First-principles data

amorphous Al₀.₇₁Si₀.₂Ti₀.₀₉O₁.₆₄₅ / HSE (remark: a learned potential made the glass) / computed band gap including tail states 4.874 eV
amorphous Si₀.₄₁Y₀.₃₇Sc₀.₁₅Al₀.₀₇O₁.₇₀₅ / r²SCAN (remark: a learned potential made the glass) / computed band gap including tail states 4.487 eV